First-principles data

| Crystal | Space group | System | Method | Remark | Result |
|---|---|---|---|---|---|
| Rb2CuVS4 | Fddd | - | HSEsol | - | calculated least direct gap 2.62 eV |
| wurtz-stannite Ag2CdSiS4 | - | (010) biaxial strain, ε_∥ = +2.4%, ε_⊥ = 0 | DFT-r2SCAN | - | lowest optical phonon at the zone centre (negative if imaginary) 34.61 cm⁻¹; mean electronic relative permittivity 5.699; long-wavelength refractive index (mean over directions) 2.387 |
| NaCuNpBr6 | P-31c | - | r²SCAN+U+rVV10 | - | field gradient Vzz (Na) -0.094 ×10²¹ V/m²; field gradient's asymmetry (Na) 0.00; quadrupole coupling size (Na) 0.238 MHz; highest NQR line (Na) 0.119 MHz; field gradient Vzz (Cu) 0.27 ×10²¹ V/m²; field gradient's asymmetry (Cu) 0.00 |
| Hf5NbRu6 | Immm | - | DFT-r2SCAN | - | permittivity at 633 nm (ε1) 9.6; permittivity at 633 nm (ε2) 25 |
| PdPtGa4 | P4/mmm | - | DFT-r2SCAN | - | wavelength (dip in reflectance) 440 nm; reflectance (dip in reflectance) 38 % |
| BaP10 | Cmc2_1 | vacant Ba site (VBa) | DFT-HSE06 | further charges may be stable | transition level above valence band (-1/-2) 0.59 eV; transition level below conduction band (-1/-2) 1.36 eV |
| ZrHf2Se6 | P-31m | - | rev-vdW-DF2 | - | calculated smallest direct gap 1.177 eV |
| La2O2(O2) | C2/m | (11-1) surface, ending in O over O and La, from the bulk band edges | DFT-HSE06 | - | surface electron affinity 0.86 eV |
| BaSrYWO6 | P-1 | - | r²SCAN+U | - | field gradient Vzz (Ba) -3.25 ×10²¹ V/m²; field gradient's asymmetry (Ba) 0.78; quadrupole coupling size (Ba) 18.5 MHz; highest NQR line (Ba) 10.2 MHz; field gradient Vzz (Sr) -6.09 ×10²¹ V/m²; field gradient's asymmetry (Sr) 0.44 |
| CaIn2P2 | P6_3/mmc | electron carriers | r²SCAN with spin–orbit coupling | The undoped crystal's own electrons and holes change the coefficient by 10 μV/K or more up to 10¹⁸ per cm³ at 900 K, and the second set's often at heavier doping and lower temperature too. Those values hang on the gap, and on giving electrons and holes the same relaxation time. r2SCAN usually makes a gap too narrow | Seebeck coefficient at 600 K (doping 1e+18 per cm³) -539 μV/K; Seebeck coefficient at 600 K (doping 1e+19 per cm³) -345 μV/K; Seebeck coefficient at 600 K (doping 1e+20 per cm³) -179 μV/K; Seebeck coefficient at 600 K (doping 1e+21 per cm³) -94 μV/K |
| PdRu8 | I4/mmm | - | DFT (LDA) | doubtful: it includes the strain energy of another functional's geometry | formation energy 0.14 eV/atom |
| In2Ga2As3P | C2 | - | DFT (LDA) | - | calculated band gap 0.26 eV |